Calculated properties

| Formula | Symmetry | System | Theory | Remark | Result |
|---|---|---|---|---|---|
| Ca₂Ir₂ZnIn₃ | No. 8 | - | r²SCAN | - | V_zz at the Zn nucleus 4.93 ×10²¹ V/m²; EFG asymmetry parameter η at the Zn site 0.22; unsigned quadrupole coupling constant (QCC) of Zn 14.5 MHz; highest Zn NQR frequency 4.32 MHz |
| Rh₂CuB | No. 63 | - | r²SCAN | - | n(Rh 4d) per atom summed over filled states 8.2; occupied Rh 4d band centre relative to E_F -2.96 eV; n(Cu 3d) per atom summed over filled states 9.7; occupied Cu 3d band centre relative to E_F -2.46 eV; n(B 2p) per atom summed over filled states 2.3; occupied B 2p band centre relative to E_F -4.64 eV |
| Zn₂SnSiN₄ | No. 31 | tin vacancy defect | HSE | - | (3+/2+) thermodynamic transition level above the valence band edge 0.78 eV; (3+/2+) thermodynamic transition level below the conduction band edge 1.77 eV; (1−/2−) thermodynamic transition level above the valence band edge 1.57 eV; (1−/2−) thermodynamic transition level below the conduction band edge 0.98 eV; (2−/3−) thermodynamic transition level above the valence band edge 2.06 eV; (2−/3−) thermodynamic transition level below the conduction band edge 0.50 eV |
| Ba₃MnS₅ | No. 140 | - | r2SCAN+rVV10 | - | Ba-projected mean phonon frequency 83 cm^-1; Mn-projected mean phonon frequency 248 cm^-1; S-projected mean phonon frequency 194 cm^-1 |
| K2Zn(CN)4 | Fd-3m | - | B3LYP | - | theoretical band-gap energy 8.20 eV |
| SrCa₃Zn₂ | No. 123 | - | GGA-PBEsol | - | lowest zone-centre optic mode frequency (negative when imaginary) 48.45 cm^-1; basal-plane ρ_e-ph at 300 K 25.56 μΩ-cm; c-axis resistivity due to electron-phonon scattering at 300 K 33.57 μΩ-cm; electron-phonon coupling constant λ 0.290; electron MFP at 300 K 6.884 nm |
| CrTiS₃ | No. 148 | - | r²SCAN | - | bulk resistivity times mean free path along the axis where the product is largest 79.6 ×10⁻¹⁶ Ω m²; degree of spin polarization of the current 100 % |
| Pd₃Ag₂S | No. 213 | - | r²SCAN | - | ε_2 at 0.5 eV excluding the intraband (Drude) term 19; ε_2 at 0.75 eV excluding the intraband (Drude) term 19; ε_2 at 1 eV excluding the intraband (Drude) term 34; ε_2 at 1.25 eV excluding the intraband (Drude) term 29; ε_2 at 1.5 eV excluding the intraband (Drude) term 18; ε_2 at 2 eV excluding the intraband (Drude) term 13 |
| AgIrTeO6 | P-31c | - | r²SCAN | - | r.m.s. amplitude of thermal vibration of Ag along the c-axis at T = 298 K 0.106 Å; Ag RMS displacement ⊥ c at 298 K 0.096 Å; r.m.s. amplitude of thermal vibration of Ir along the c-axis at T = 298 K 0.089 Å; Ir RMS displacement ⊥ c at 298 K 0.071 Å; r.m.s. amplitude of thermal vibration of Te along the c-axis at T = 298 K 0.099 Å; Te RMS displacement ⊥ c at 298 K 0.070 Å |
| CdPSe₂S | No. 12 | two-dimensional crystal, 1 monolayer | PET-OMat-S+D3(BJ) (machine-learned potential) | - | cleaving energy 0.29 J/m2 |
| orthorhombic YF₃ | - | calcium replacing yttrium | HSE | further charges may be stable | emission FWHM at 300 K for electron capture in charge state 0 1.09 eV |
| YbNbF₇ | No. 11 | - | r²SCAN | - | mean Yb Bader volume 12.8 Å3; mean Nb Bader volume 9.5 Å3; mean F Bader volume 15.4 Å3 |
| NiGa₂ | No. 139 | - | r²SCAN | - | nickel 3d density of states at the Fermi energy per eV per nickel atom 0.39; gallium 4s density of states at the Fermi energy per eV per gallium atom 0.044; gallium 4p density of states at the Fermi energy per eV per gallium atom 0.27 |
| CeVO4Cl | C2/m | at 300 K | r²SCAN | - | lattice thermal conductivity κ_L of an individual 100 nm crystallite along the a axis 2.3 W/(m K); lattice thermal conductivity along the b axis within a single 100 nm grain 2.0 W/(m K); c-axis lattice thermal conductivity of a single 100 nm grain 2.6 W/(m K) |
| Ti₂Pd₈Zn | No. 12 | - | r²SCAN | - | mean interband ε″ (800–2500 nm) 47 |
| SrRhF5 | C2/c | - | r²SCAN | - | ΔE_hull 48 meV atom⁻¹; energy of cohesion 4.48 eV/atom; ρ 4.15 g cm⁻³ |
| CoNi₂Ag | No. 166 | - | EAM (force field) | - | lowest zone-centre optic mode frequency (negative when imaginary) 54.41 cm^-1 |
| beta-Ga₂O₃ | - | sulfur–magnesium complex (S_O–Mg_Ga) | PBE0 | Mg_Ga–S_O(+5) has rearranged away from the named sites; Mg_Ga–S_O(+5) may not be converged | (5+/3+) thermodynamic transition level above the valence band edge 1.73 eV |
| ZnPt₃O₆ | No. 65 | hole-type charge carriers | HSE06+SOC | - | Seebeck coefficient (1e+18 cm⁻³ doping, 300 K) 680 μV/K; Seebeck coefficient (1e+19 cm⁻³ doping, 300 K) 482 μV/K; Seebeck coefficient (1e+20 cm⁻³ doping, 300 K) 282 μV/K; Seebeck coefficient (1e+21 cm⁻³ doping, 300 K) 66 μV/K |
| InBi | No. 109 | - | r²SCAN | - | ΔE_f 0.10 eV/atom |
| NiC₂N₂H₄S₄ | No. 14 | - | r2SCAN+rVV10 | - | ΔE_hull 132 meV atom⁻¹; energy of cohesion 4.12 eV/atom; ρ 2.20 g cm⁻³ |
| Mg2MoNi9 | R3m | - | r²SCAN | - | V_zz at the Mo nucleus -3.20 ×10²¹ V/m²; EFG asymmetry parameter η at the Mo site 0.00; unsigned quadrupole coupling constant (QCC) of Mo 1.70 MHz; highest Mo NQR frequency 0.510 MHz |
| antiperovskite Ni₃CuN | - | - | r²SCAN | - | average volume per atom 10.1 Å3/atom |
| CuNb(PO₄)₂ | No. 11 | - | r²SCAN | - | elastic stiffness constant C44 32.0 GPa; elastic stiffness constant C55 31.4 GPa; elastic stiffness constant C66 16.3 GPa; elastic stiffness constant C15 -4.7 GPa; elastic stiffness constant C25 -7.6 GPa; elastic stiffness constant C35 11.9 GPa |
| ErZn₁₂ | No. 139 | - | r²SCAN | - | ε′(633 nm) 3.3; imaginary part of the relative permittivity at 633 nm 34 |
| Ba₂SrAs₂ | No. 164 | - | r²SCAN | - | average volume per atom 36.6 Å3/atom |
| WZnAl2 | I-4m2 | +1% biaxial strain in the (001) plane | r²SCAN | without LO-TO splitting | maximum zone-center phonon frequency (no LO-TO splitting) 350 cm^-1 |
| MgHgTe₂ | No. 31 | - | r2SCAN+rVV10 and r2SCAN | - | ν of the strongest IR band 244 cm^-1; integrated molar absorption coefficient of the strongest IR band 205 km/mol; total infrared intensity 832 km/mol; highest polar longitudinal optical phonon frequency 274 cm^-1 |
| CaLaH5 | I41md | - | r²SCAN | - | V_zz at the Ca nucleus 0.31 ×10²¹ V/m²; EFG asymmetry parameter η at the Ca site 0.69; unsigned quadrupole coupling constant (QCC) of Ca 0.304 MHz; highest Ca NQR frequency 0.062 MHz; V_zz at the La nucleus -5.26 ×10²¹ V/m²; EFG asymmetry parameter η at the La site 0.44 |
| Sc₃AsTe₃ | No. 11 | neutral scandium vacancy defect (next to 1 As and 5 Te), 28-atom cell, μ_i = μ_i(pure element) | GGA-PBEsol | - | formation energy E_f 4.90 eV |
| RbKCd2P2 | P-3m1 | at 300 K | r2SCAN+rVV10 | - | v_median of heat carriers along the axis of largest κ 1.5 km/s; median relaxation time of heat-carrying phonons along the highest-κ direction 7.1 ps |
| RbHf2(PO4)3 | R-3c | - | r²SCAN | - | highest polar longitudinal optical phonon frequency 1223 cm^-1 |